Simulation summary

[PBEsol+DMFT on the frontier bands at 600 K, paramagnetic] barium titanium vanadium oxide Ba2TiVO6 in P4/mmm, kelvin: 600: band gap in the paramagnetic state (frontier-band DMFT) = 0.0 eV, mass enhancement from frontier-band DMFT = 2.4, linear specific heat coefficient γ per mole of formula units from dynamical mean-field theory applied to the frontier bands = 17.8 mJ/(mol K²), screened local moment along a single axis in paramagnetic frontier-band DMFT = 0.6 μ_B, instantaneous local moment √⟨m_z²⟩ from DMFT for the frontier bands = 1.02 μ_B